First-principles data

Formula, Symmetry, Functional, Unit cell volume (Z = 4) [Å³]
V3GaO9, C2/c, r2SCAN, 779.5